PET-MAD-S 1.6 (machine-learned potential) predicts that TaTiRe2 (space group P2/m) has a unit cell volume (Z = 1) of 62.71 Å³.
r²SCAN gives TaRe (space group Cmmm) a unit cell volume (Z = 2) of 64.56 Å³.
PET-OMAD-S (machine-learned potential) gives YGe3 (space group Cmcm) a unit cell volume (16 atoms) of 319.9 Å³.
GGA-PBEsol predicts that Sn2GeSi3N8 (space group Pm) has a unit cell volume (14 atoms) of 176.6 Å³.
GGA-PBEsol gives InGaPAs (space group Cm) a unit cell volume of 384.5 Å³ and a number of formula units Z of 4.
GGA-PBEsol predicts that U2OsAl3 (space group P63/mmc) has a unit cell volume (12 atoms) of 210.7 Å³.
r²SCAN predicts that Pt8Cu3B2 (space group C2/m) has a unit cell volume of 366.6 Å³ and a number of atoms in the cell of 26.
MACE-MPA-0 (machine-learned potential) gives TiWO5 (space group Amm2) a unit cell volume (14 atoms) of 190.0 Å³.